Calculated properties

Task: estimate the CHGNet 0.3.0 (machine-learned potential) result for TeMoO6 [P4/mmm].
Answer: cell volume (Z = 1) 113.6 Å³

Q: What does GGA-PBEsol give for rhombohedral Pt<sub>3</sub>Ru<sub>2</sub> [R-3m]?
A: The volume of the unit cell (hexagonal axes) is 215.3 Å³ and the number of formula units Z is 3.

Task: estimate the r²SCAN result for ScNiZn [P-62m].
Answer: unit cell volume 138.0 Å³, number of atoms in the cell 9 and volume per atom 15.33 Å³

Task: estimate the r²SCAN+U+rVV10 result for tetragonal Br<sub>4</sub>ClMnTl<sub>2</sub> [P4/mmm].
Answer: volume of the conventional unit cell (Z = 1) 249.0 Å³

Q: What does r²SCAN give for tetragonal B<sub>2</sub>CdIr<sub>2</sub> [I4/mmm]?
A: The unit cell volume is 124.2 Å³ and the number of formula units Z is 2.

Task: estimate the r²SCAN result for orthorhombic TiO(SO<sub>4</sub>) (titanium oxide sulfate) [Pnma].
Answer: conventional cell volume (Z = 4) 384.4 Å³

Task: estimate the GGA-PBE result for cubic Co<sub>7</sub>Ge<sub>6</sub>Zr<sub>4</sub> [Im-3m].
Answer: cell volume (34 atoms) 493.4 Å³ and volume per atom 14.51 Å³

Q: What does PET-OMat-S+D3(BJ) (machine-learned potential) give for trigonal S<sub>2</sub>Se<sub>2</sub>SnTi [P3m1]?
A: The cell volume (6 atoms) is 133.0 Å³.

Task: estimate the HISS result for monoclinic In<sub>3</sub>P<sub>2</sub>Sb [Cm].
Answer: cell volume V (24 atoms) 672.3 Å³

Task: estimate the revPBE+D3(BJ) result for B1 burnt lime.
Answer: volume of the unit cell (Z = 4) 110.8 Å³

Task: estimate the GGA-PBE result for ZrTiSiGe [Pmm2].
Answer: unit cell volume 138.0 Å³ and number of formula units Z 2

Q: What does MS-B86bl give for rhombohedral BCa<sub>2</sub>ClN<sub>2</sub> [R-3m]?
A: The unit cell volume (hexagonal axes, 18 atoms) is 333.2 Å³.

Task: estimate the PET-MAD-S 1.6 (machine-learned potential) result for rhombohedral AlCTaTi [R3m].
Answer: conventional cell volume (hexagonal axes) 168.4 Å³ and number of formula units Z 3

Q: What does r²SCAN+rVV10 give for K2Ba3Se3S3 [Pmm2]?
A: The unit cell volume is 358.9 Å³ and the number of atoms in the cell is 11.

Task: estimate the SevenNet-l3i5 (machine-learned potential) result for FH<sub>4</sub>N-III.
Answer: unit cell volume 37.87 Å³ and number of formula units Z 1

Q: What does DFT-LDA give for CaTaNO2 [P4/mmm, No. 123]?
A: The cell volume (5 atoms) is 61.79 Å³.

Task: estimate the rVV10 result for trigonal AlGa<sub>2</sub>Ge<sub>3</sub>P<sub>3</sub>S<sub>3</sub> [P31m].
Answer: volume of the conventional unit cell 271.5 Å³ and number of formula units Z 1

Task: estimate the DFT-LDA result for LaHg2 [P6/mmm].
Answer: conventional cell volume (3 atoms) 73.51 Å³

Q: What does r²SCAN give for tetragonal MgIn<sub>2</sub>Te<sub>4</sub> (magnesium indium telluride) [I-4]?
A: The volume of the unit cell is 506.4 Å³ and the number of formula units Z is 2.

Task: estimate the DFT-LDA result for monoclinic CSi<sub>7</sub> [Cm].
Answer: conventional cell volume 268.8 Å³ and number of atoms in the cell 16

Task: estimate the rigid-ion Morse (force field) result for bridgmanite (MgSiO3) [Pnma].
Answer: volume of the unit cell 173.7 Å³ and number of formula units Z 4

Task: estimate the SCAN+rVV10 result for fluorite-type PtAl2 [Fm-3m].
Answer: unit cell volume (Z = 4) 200.8 Å³

Q: What does r²SCAN+U give for LiCoTiO4 [Imma, No. 74]?
A: The conventional cell volume (Z = 4) is 272.4 Å³.

Q: What does r²SCAN give for AgCuAl2S4 [I-42m]?
A: The unit-cell volume (Z = 2) is 314.4 Å³.